Simulation summary

r²SCAN with HSE06 band edges run on CdS(10-10) contacted by Zr5Si3 (remark: this method failed a lab check: a barrier's change between two contacts on one III–V crystal; this method failed a lab check: a barrier's change between two nitrides or other such compounds on Si or Ge) finished: n-type Schottky barrier = 0.194 eV, p-type Schottky barrier = 1.97 eV
r²SCAN with HSE06 band edges run on Ni2Si on InGaP2(001) (remark: this method failed a lab check: a barrier's change between two contacts on one III–V crystal; this method failed a lab check: a barrier's change between two nitrides or other such compounds on Si or Ge) finished: n-type Schottky barrier = 0.95 eV, p-type Schottky barrier = 0.79 eV
r²SCAN with hybrid band edges run on AlGaAs2–amorphous Zn0.6Y0.4O1.2 interface (remark: a learned potential made the glass; this method failed its lab check) finished: conduction band offset (CBO, barrier for electrons) = -0.25 eV, valence band offset (VBO, barrier for holes) = 2.708 eV
r²SCAN+rVV10 with HSE06 band edges run on BeTe(110) covered by Ti3Al(0001) (remark: this method failed a lab check: a barrier's change between two metals on one substrate) finished: n-type Schottky barrier = 1.11 eV, p-type Schottky barrier = 1.27 eV
r²SCAN with HSE06 band edges run on GaAs(001) contacted by Ni3Ge (remark: this method failed its lab check) finished: n-type Schottky barrier = 0.61 eV, p-type Schottky barrier = 0.61 eV
r²SCAN+rVV10 with HSE06 band edges run on tetragonal PbTiO3(100) covered by monoclinic MoO2(010) (remark: this method failed a lab check: a barrier's change between two metals on one substrate) finished: n-type Schottky barrier = 0.80 eV, p-type Schottky barrier = 2.06 eV
r²SCAN with hybrid band edges run on amorphous Sc0.6Ta0.4O1.9 on 4H-SiC (remark: a learned potential made the glass; this method failed a lab check: barrier for electrons) finished: conduction band offset (CBO, barrier for electrons) = 0.576 eV
r²SCAN+rVV10 with HSE06 band edges run on CdCl2(0001) covered by Ir(110) (remark: this method failed a lab check: a barrier's change between two metals on one substrate) finished: n-type Schottky barrier = 0.335 eV, p-type Schottky barrier = 4.53 eV
r²SCAN with hybrid band edges run on GaN–amorphous Si0.6Nb0.4O2.2 interface (remark: a learned potential made the glass; this method failed a lab check: barrier for electrons) finished: conduction band offset (CBO, barrier for electrons) = 1.656 eV
r²SCAN with HSE06 band edges run on ZnTe(110) contacted by Ti3Pt5 (remark: this method failed its lab check) finished: n-type Schottky barrier = 0.87 eV, p-type Schottky barrier = 1.09 eV
r²SCAN+rVV10 with HSE06 band edges run on KErTe2(10-14) covered by Nd(0001) (remark: this method failed a lab check: a barrier's change between two metals on one substrate; 4f levels left out) finished: n-type Schottky barrier = 0.22 eV, p-type Schottky barrier = 1.43 eV
r²SCAN with HSE06 band edges run on ZnSe(001) contacted by Lu (remark: this method failed a lab check: a barrier's change between two contacts on one III–V crystal; this method failed a lab check: a barrier's change between two nitrides or other such compounds on Si or Ge) finished: n-type Schottky barrier = 0.664 eV, p-type Schottky barrier = 1.63 eV